Simulation summary

Crystal	Space group	Functional	Result
tetragonal lanthanum zinc gallium germanide (La2Zn3GaGe4)	P-4m2	r2SCAN	Ge 4p partial density of states at the Fermi level per eV per Ge atom 0.22
Ba2RhAu	Amm2	r2SCAN	Ba 5d partial density of states at the Fermi level per eV per Ba atom 0.15; Rh 4d partial density of states at the Fermi level per eV per Rh atom 0.27; Au 5d partial density of states at the Fermi level per eV per Au atom 0.032
tetragonal calcium nickel rhodium arsenide (Ca2Ni4RhAs3)	P-4m2	r2SCAN	Ca 3d partial density of states at the Fermi level per eV per Ca atom 0.26; Ni 3d partial density of states at the Fermi level per eV per Ni atom 0.93; Rh 4d partial density of states at the Fermi level per eV per Rh atom 1.42; As 4s partial density of states at the Fermi level per eV per As atom 0.037; As 4p partial density of states at the Fermi level per eV per As atom 0.42
La2RhTe	R-3m	r2SCAN+rVV10	La 5d partial density of states at the Fermi level per eV per La atom 0.84; La 4f partial density of states at the Fermi level per eV per La atom 0.076; Rh 4d partial density of states at the Fermi level per eV per Rh atom 0.086; Te 5s partial density of states at the Fermi level per eV per Te atom 0.011; Te 5p partial density of states at the Fermi level per eV per Te atom 0.16
monoclinic Sc8CuAg2 intermetallic	C2/m	r2SCAN	Sc 3d partial density of states at the Fermi level per eV per Sc atom 0.78; Cu 3d partial density of states at the Fermi level per eV per Cu atom 0.24; Ag 4d partial density of states at the Fermi level per eV per Ag atom 0.049
Ni2Pd5Cu	I4/mmm	r2SCAN	Ni 3d partial density of states at the Fermi level per eV per Ni atom 1.04; Pd 4d partial density of states at the Fermi level per eV per Pd atom 0.51; Cu 3d partial density of states at the Fermi level per eV per Cu atom 0.22
orthorhombic Ta5W intermetallic	Cmmm	r2SCAN	Ta 5d partial density of states at the Fermi level per eV per Ta atom 0.97; W 5d partial density of states at the Fermi level per eV per W atom 0.61
Sc2Te	Immm	r2SCAN	Sc 3d partial density of states at the Fermi level per eV per Sc atom 0.72; Te 5s partial density of states at the Fermi level per eV per Te atom 0.010; Te 5p partial density of states at the Fermi level per eV per Te atom 0.059
rhombohedral Ta4V9 intermetallic	R-3m	r2SCAN	Ta 5d partial density of states at the Fermi level per eV per Ta atom 0.59; V 3d partial density of states at the Fermi level per eV per V atom 0.89
monoclinic NiAgZn4 intermetallic	C2/m	r2SCAN	Ni 3d partial density of states at the Fermi level per eV per Ni atom 0.54; Ag 4d partial density of states at the Fermi level per eV per Ag atom 0.029; Zn 3d partial density of states at the Fermi level per eV per Zn atom 0.006
tetragonal hafnium indium antimonide (Hf2InSb3)	P-4m2	r2SCAN	Hf 5d partial density of states at the Fermi level per eV per Hf atom 0.54; In 5s partial density of states at the Fermi level per eV per In atom 0.049; In 5p partial density of states at the Fermi level per eV per In atom 0.26; Sb 5s partial density of states at the Fermi level per eV per Sb atom 0.016; Sb 5p partial density of states at the Fermi level per eV per Sb atom 0.21
rhombohedral Y2GeTe	R3m	r2SCAN+rVV10	Y 4d partial density of states at the Fermi level per eV per Y atom 0.083; Ge 4s partial density of states at the Fermi level per eV per Ge atom 0.001; Ge 4p partial density of states at the Fermi level per eV per Ge atom 0.056; Te 5s partial density of states at the Fermi level per eV per Te atom 0.00; Te 5p partial density of states at the Fermi level per eV per Te atom 0.048
MgPd5Ag4	P4/mmm	r2SCAN	Pd 4d partial density of states at the Fermi level per eV per Pd atom 0.16; Ag 4d partial density of states at the Fermi level per eV per Ag atom 0.052
Ca2InBiSb	P21/m	r2SCAN+rVV10	Sb 5p partial density of states at the Fermi level per eV per Sb atom 0.040
tetragonal titanium nickel germanide (TiNi12Ge3)	P4/mmm	r2SCAN	Ti 3d partial density of states at the Fermi level per eV per Ti atom 0.13; Ni 3d partial density of states at the Fermi level per eV per Ni atom 0.58; Ge 4s partial density of states at the Fermi level per eV per Ge atom 0.019; Ge 4p partial density of states at the Fermi level per eV per Ge atom 0.096
monoclinic CrRhIr3 intermetallic	Cm	r2SCAN	Cr 3d partial density of states at the Fermi level per eV per Cr atom 0.74; Rh 4d partial density of states at the Fermi level per eV per Rh atom 0.77; Ir 5d partial density of states at the Fermi level per eV per Ir atom 0.80